formula; symmetry; theory; remark; total magnetic moment [μB per formula unit]
Mn6LuSe8; Fm-3m; PBEsol+SOC; not the ground state; 25.36